Simulation summary

According to r2SCAN, ZrSeS (space group #156) has a volume of the unit cell of 76.26 Å³ and a number of atoms in the cell of 3. According to r2SCAN+rVV10, InTlI2 (space group #38) has a volume of the unit cell of 298.2 Å³, a number of formula units Z of 2 and a volume per atom of 37.27 Å³. According to PET-MAD-S 1.6 (machine-learned potential), Mg2NaRbF6 (space group #123) has a volume of the unit cell (10 atoms) of 125.3 Å³. At the SevenNet-0 (machine-learned potential) level, LuCsC2O6 (space group #15) shows a volume of the unit cell (Z = 4) of 641.4 Å³ and a volume per atom of 16.04 Å³. At the LDA level, zinc-blende SnC (space group F-43m) shows a volume of the unit cell of 124.9 Å³ and a number of formula units Z of 4. According to r2SCAN, yttrium oxybromide (space group #59) has a volume of the unit cell (6 atoms) of 148.4 Å³. At the r2SCAN level, In2NP (space group P3m1) shows a volume of the unit cell of 162.5 Å³ and a number of atoms in the cell of 8. At the PET-OMat-S (machine-learned potential) level, CuRuTi2 (space group #225) shows a volume of the unit cell of 233.9 Å³, a number of formula units Z of 4 and a volume per atom of 14.62 Å³. At the r2SCAN level, ordered Ag3In1.5Al0.5 (space group #11) shows a volume of the unit cell of 376.2 Å³, a number of atoms in the cell of 20 and a volume per atom of 18.81 Å³. At the PBEsol level, KLiF2 (space group P4/mmm) shows a volume of the unit cell of 59.36 Å³, a number of formula units Z of 1 and a volume per atom of 14.84 Å³. At the PET-OMat-S (machine-learned potential) level, Sn2Cu3Sb (space group #123) shows a volume of the unit cell (Z = 1) of 114.2 Å³. According to PBEsol, μ-Fe7Nb6 (space group #166) has a volume of the unit cell (hexagonal axes) of 526.4 Å³, a number of formula units Z of 3 and a volume per atom of 13.50 Å³. According to rev-vdW-DF2, water (space group #102) has a volume of the unit cell (Z = 2) of 36.74 Å³. According to r2SCAN+rVV10, Sc2Se2S (space group #166) has a volume of the unit cell (hexagonal axes, 15 atoms) of 343.6 Å³ and a volume per atom of 22.91 Å³. According to optB88-vdW, Ga2CaS2Se2 (space group #66) has a volume of the unit cell (Z = 4) of 676.0 Å³. According to optB88-vdW, In4PAs2Sb (space group #38) has a volume of the unit cell of 494.2 Å³ and a number of atoms in the cell of 16. According to PBEsol, MgMoO4 (space group Cmcm) has a volume of the unit cell (Z = 4) of 315.2 Å³. According to r2SCAN, elpasolite-type N2H8NaVF6 has a volume of the unit cell of 585.4 Å³ and a number of atoms in the cell of 72. According to PBEsol, Cd3S2Se (space group #9) (remark: doubtful: two programs disagree under PBEsol) has a volume of the unit cell (24 atoms) of 621.6 Å³. At the HSE12 level, ZnMgSSe (space group #25) shows a volume of the unit cell of 91.09 Å³ and a number of atoms in the cell of 4. At the r2SCAN level, double perovskite InAgCs2F6 shows a volume of the unit cell (Z = 4) of 743.0 Å³. At the PBEsol level, rocksalt tin arsenide shows a volume of the unit cell (Z = 4) of 186.7 Å³. At the PET-MAD-S 1.6+D3(BJ) (machine-learned potential) level, GaBiV2O8 (space group P-1) shows a volume of the unit cell of 274.3 Å³ and a number of atoms in the cell of 24. According to PBE+U, Mn3Cr2InO9 (space group #185) has a volume of the unit cell of 338.4 Å³ and a number of formula units Z of 2.